Calculated properties

Crystal; Symmetry; Functional; L* value; a* (CIELAB colour); b* value; Colour coordinate C* (CIELAB)
LaIr2Ga3; Cmcm; r²SCAN; 77; 0.00; 10; 10